Simulation summary

Calculations on Fe$_{2}$Ni$_{3}$ (I4/mmm, tetragonal) with BLYP yield a total spin moment per formula unit of 7.13 μB.